| formula | symmetry | functional | energy separation to the next valence band of the same spin [eV] |
|---|---|---|---|
| PmBi$_{2}$PuO$_{8}$ | C2/m, #12 | r²SCAN | 0.32 |
| Mn$_{2}$TiF$_{8}$ | C2/m, #12 | r²SCAN+U | 0.22 |
| FeVSbO$_{6}$ | P4$_{2}$nm, #102 | r²SCAN+U | 0.00 |
| LiCr(CO3)(SO4) | P21 | r²SCAN+U | 0.09 |
| AgMn(IO3)4 | P-1 | r²SCAN+rVV10 | 0.01 |
| Ag2Co3(P2O7)2 | P-1 | r²SCAN+U | 0.10 |
| Cs$_{2}$RbCeF$_{6}$ | P2$_{1}$/c, #14 | r²SCAN+U | 0.00 |
| InUS$_{4}$ | P2/m, #10 | r²SCAN+rVV10 | 0.34 |
| FeAl$_{2}$O$_{4}$ | I4$_{1}$/amd, #141 | r²SCAN+U | 1.64 |
| CdInCrS4 | Imma | r²SCAN | 0.00 |
| huntite-type neodymium iron borate | - | r²SCAN+U | 0.20 |
| Na$_{3}$TbMo$_{2}$O$_{6}$ | C2/m, #12 | r²SCAN+U | 0.04 |